Compound	Space group	Theory	Result
BaAg2SnTe3Se	P1	r2SCAN+rVV10	principal component of the electric field gradient at the selenium site 27.4 ×10²¹ V/m²; Se quadrupolar asymmetry parameter η_Q 0.59
trigonal NaTlPaCl₆	P-31c, No. 163	r2SCAN+rVV10	principal component of the electric field gradient at the sodium site 0.073 ×10²¹ V/m²; Na quadrupolar asymmetry parameter η_Q 0.00; Na quadrupolar coupling constant C_Q (absolute value) 0.184 MHz; Na NQR frequency ν_NQR (highest line) 0.092 MHz; principal component of the electric field gradient at the thallium site 0.82 ×10²¹ V/m²; Tl quadrupolar asymmetry parameter η_Q 0.00
trigonal InNb₆S₈	P-3, No. 147	r2SCAN	principal component of the electric field gradient at the indium site -13.4 ×10²¹ V/m²; In quadrupolar asymmetry parameter η_Q 0.00; In quadrupolar coupling constant C_Q (absolute value) 251 MHz; In NQR frequency ν_NQR (highest line) 41.8 MHz; principal component of the electric field gradient at the niobium site -2.93 ×10²¹ V/m²; Nb quadrupolar asymmetry parameter η_Q 0.65
tetragonal Y₂MgRuC	P4/mmm, No. 123	r2SCAN	principal component of the electric field gradient at the yttrium site -14.6 ×10²¹ V/m²; Y quadrupolar asymmetry parameter η_Q 0.71; principal component of the electric field gradient at the magnesium site -1.07 ×10²¹ V/m²; Mg quadrupolar asymmetry parameter η_Q 0.00; Mg quadrupolar coupling constant C_Q (absolute value) 5.15 MHz; Mg NQR frequency ν_NQR (highest line) 1.54 MHz
BaFeAl3	Pm-3m	r2SCAN	principal component of the electric field gradient at the barium site 0.00 ×10²¹ V/m²; principal component of the electric field gradient at the iron site 0.00 ×10²¹ V/m²; principal component of the electric field gradient at the aluminum site -5.49 ×10²¹ V/m²; Al quadrupolar asymmetry parameter η_Q 0.00; Al quadrupolar coupling constant C_Q (absolute value) 19.5 MHz; Al NQR frequency ν_NQR (highest line) 5.84 MHz
goethite (FeO(OH))	Pnma	r2SCAN+U	principal component of the electric field gradient at the iron site 2.31 ×10²¹ V/m²; Fe quadrupolar asymmetry parameter η_Q 0.18; principal component of the electric field gradient at the hydrogen site 3.34 ×10²¹ V/m²; H quadrupolar asymmetry parameter η_Q 0.02; H quadrupolar coupling constant C_Q (absolute value) 0.231 MHz; H NQR frequency ν_NQR (highest line) 0.174 MHz
tetragonal Ti₂CuIn	P4/mmm, No. 123	r2SCAN	principal component of the electric field gradient at the titanium site 1.39 ×10²¹ V/m²; Ti quadrupolar asymmetry parameter η_Q 0.00; Ti quadrupolar coupling constant C_Q (absolute value) 8.29 MHz; Ti NQR frequency ν_NQR (highest line) 1.78 MHz; principal component of the electric field gradient at the copper site -4.31 ×10²¹ V/m²; Cu quadrupolar asymmetry parameter η_Q 0.00
trigonal Mg₂Al₂S₅	P-3m1, No. 164	r2SCAN+rVV10	principal component of the electric field gradient at the magnesium site -0.043 ×10²¹ V/m²; Mg quadrupolar asymmetry parameter η_Q 0.00; Mg quadrupolar coupling constant C_Q (absolute value) 0.207 MHz; Mg NQR frequency ν_NQR (highest line) 0.062 MHz; principal component of the electric field gradient at the aluminum site -2.58 ×10²¹ V/m²; Al quadrupolar asymmetry parameter η_Q 0.00
monoclinic AuAsP₂O₈	C2/m, No. 12	r2SCAN	principal component of the electric field gradient at the arsenic site -2.57 ×10²¹ V/m²; As quadrupolar asymmetry parameter η_Q 0.39; As quadrupolar coupling constant C_Q (absolute value) 19.3 MHz; As NQR frequency ν_NQR (highest line) 9.89 MHz; principal component of the electric field gradient at the phosphorus site -4.21 ×10²¹ V/m²; P quadrupolar asymmetry parameter η_Q 0.33
orthorhombic LuPtSi	Pnma, No. 62	r2SCAN	principal component of the electric field gradient at the lutetium site 0.88 ×10²¹ V/m²; Lu quadrupolar coupling constant C_Q (absolute value) 74.3 MHz; Lu NQR frequency ν_NQR (highest line) 15.9 MHz; principal component of the electric field gradient at the silicon site 2.51 ×10²¹ V/m²; Si quadrupolar asymmetry parameter η_Q 0.19
rhombohedral Hf₄C₂Se	R-3m, No. 166	r2SCAN	principal component of the electric field gradient at the carbon site 0.12 ×10²¹ V/m²; C quadrupolar asymmetry parameter η_Q 0.00; principal component of the electric field gradient at the selenium site 10.7 ×10²¹ V/m²; Se quadrupolar asymmetry parameter η_Q 0.00
hexagonal CaPd₃Al₂	P6/mmm, No. 191	r2SCAN	principal component of the electric field gradient at the calcium site 1.31 ×10²¹ V/m²; Ca quadrupolar asymmetry parameter η_Q 0.00; Ca quadrupolar coupling constant C_Q (absolute value) 1.29 MHz; Ca NQR frequency ν_NQR (highest line) 0.277 MHz; principal component of the electric field gradient at the palladium site -7.28 ×10²¹ V/m²; Pd quadrupolar asymmetry parameter η_Q 0.43
triclinic C₁₆H₁₆N₄O₆S₂	P-1, No. 2	r2SCAN+rVV10	principal component of the electric field gradient at the sulfur site 1.02 ×10²¹ V/m²; S quadrupolar asymmetry parameter η_Q 0.82; S quadrupolar coupling constant C_Q (absolute value) 1.71 MHz; S NQR frequency ν_NQR (highest line) 0.944 MHz
filled skutterudite YbCo₄P₁₂	-	r2SCAN	principal component of the electric field gradient at the ytterbium site 0.00 ×10²¹ V/m²; principal component of the electric field gradient at the cobalt site -0.77 ×10²¹ V/m²; Co quadrupolar asymmetry parameter η_Q 0.00; Co quadrupolar coupling constant C_Q (absolute value) 7.79 MHz; Co NQR frequency ν_NQR (highest line) 1.67 MHz; principal component of the electric field gradient at the phosphorus site -4.60 ×10²¹ V/m²
Au2InTe3	Cc	r2SCAN+rVV10	principal component of the electric field gradient at the indium site -3.28 ×10²¹ V/m²; In quadrupolar asymmetry parameter η_Q 0.95; In quadrupolar coupling constant C_Q (absolute value) 61.3 MHz; In NQR frequency ν_NQR (highest line) 9.43 MHz
hexagonal Gd₃OsAl₃Ge₂	P-62m, No. 189	r2SCAN	principal component of the electric field gradient at the gadolinium site 4.64 ×10²¹ V/m²; Gd quadrupolar coupling constant C_Q (absolute value) 143 MHz; Gd NQR frequency ν_NQR (highest line) 71.4 MHz; principal component of the electric field gradient at the aluminum site -3.70 ×10²¹ V/m²; Al quadrupolar asymmetry parameter η_Q 0.36